DFT results

When YRu2BC (space group Cmcm) is calculated with r²SCAN, the unit cell volume is 265.8 Å³ and the number of atoms in the cell is 20.
When Sc2InAl2N5 (space group P-1) is calculated with SevenNet-l3i5+D3(BJ) (machine-learned potential), the unit cell volume (20 atoms) is 210.1 Å³.
We ran AM05 on Al2B2P3As (space group P3m1, #156) and found that its unit cell volume (8 atoms) is 129.9 Å³.
When HgY2Se4 (space group Fd-3m, #227) is calculated with r²SCAN+rVV10, the unit cell volume (56 atoms) is 1603 Å³ and the volume per atom is 28.62 Å³.
When Ga4HgSb4Te (space group Cm, #8) is calculated with r²SCAN, the unit cell volume is 600.8 Å³ and the number of atoms in the cell is 20.
When ReV (space group R-3m, #166) is calculated with PET-OMat-S (machine-learned potential), the unit cell volume (hexagonal axes, Z = 3) is 87.01 Å³.
When Ag2SiSe3 (space group Cmc21) is calculated with HSE, the unit cell volume (24 atoms) is 600.5 Å³.
We ran r²SCAN+D4 on Y3N2 (space group Fddd) and found that its unit cell volume (Z = 16) is 1450 Å³.